Calculated properties

Crystal; Symmetry; System; Theory; Remark; Result
Ag2 Ca1 In1 S4; I-42m; -; r2SCAN; -; "EFG Vzz (In) -3.89 ×10²¹ V/m²; ηQ(In) 0.00; abs(CQ) for In 72.7 MHz; highest-frequency In NQR line 12.1 MHz; EFG Vzz (S) -10.4 ×10²¹ V/m²; ηQ(S) 0.26"
Fe1 Mn2 V1; F-43m; -; r2SCAN; -; "elastic stiffness constant C11 92.7 GPa; elastic stiffness constant C12 71.8 GPa; elastic stiffness constant C44 78.6 GPa"
Cd1 Hg1 Mg2 S4; I-42m; neutral vacant mercury site, mercury-rich environment; r2SCAN; -; formation energy 3.45 eV
Pd9 Ta2 Te1; P4/mmm; -; r2SCAN; -; "reflectance at 450 nm 55 %; reflectance at 550 nm 59 %; reflectance at 633 nm 58 %; reflectance at 650 nm 59 %"
C7H7NO3; P-1; -; r2SCAN+rVV10; -; "elastic stiffness constant C45 -9.1 GPa; elastic stiffness constant C46 0.8 GPa; elastic stiffness constant C56 -3.2 GPa"
Na2 O4 W1; I-42m; -; r2SCAN; -; "theoretical density 3.711 g/cm3; mean NN distance 1.933 Å; a-axis lattice constant 5.629 Å; average distance from the W site to its 4 nearest neighbors 1.781 Å"
Bi1 N1 Sr2 Zn1; P21/m; calculated at 600 K; r2SCAN+rVV10; -; "frequency at 50% cumulative lattice thermal conductivity 35 cm⁻¹; frequency at 90% cumulative lattice thermal conductivity 88 cm⁻¹"
Al1 Ir4 Mn3; Pmmm; 193Ir Mössbauer parameters; r2SCAN; -; mean isomer shift δ with respect to metallic iridium -0.05 mm/s
Ca4Pd3Ga; Pmm2; -; r2SCAN; -; "average Bader volume of Ca 15.3 Å3; average Bader volume of Pd 33.9 Å3; average Bader volume of Ga 31.2 Å3"
La1 Sc2 Se4 Y1; P2/m; -; r2SCAN; -; "EFG Vzz (La) -1.43 ×10²¹ V/m²; ηQ(La) 0.67; abs(CQ) for La 7.11 MHz; highest-frequency La NQR line 1.45 MHz; EFG Vzz (Y) -0.57 ×10²¹ V/m²; ηQ(Y) 0.39"
Ba3HfF10; Cmcm; at 300 K; r2SCAN; -; "grain-interior phonon thermal conductivity parallel to a at 100 nm grain size 0.84 W m⁻¹ K⁻¹; phonon thermal conductivity in the b direction inside one 100 nm grain 0.62 W m⁻¹ K⁻¹; lattice thermal conductivity along the c axis within a single 100 nm grain 1.1 W m⁻¹ K⁻¹"
amorphous Al0.57Ta0.43O1.93; -; -; r2SCAN; a learned potential made the glass; ε(0) 13.106
Br2 Lu2 Pb1; R-3m; -; HISS; -; theoretical lowest direct bandgap 1.259 eV
Ag1 Ba1 Si3; I4mm; -; AM05; -; volume 20.4 A^3/atom
LiTlMn2Cl6; C2/c; -; r2SCAN+U+rVV10; -; "energy above hull (E_hull) 102 meV per atom; theoretical density 3.25 g/cm3; heat of formation with spin-orbit effects included -1.524 eV per atom"
BaSrCl2Br2; P4mm; -; r2SCAN; -; volume 33.4 A^3/atom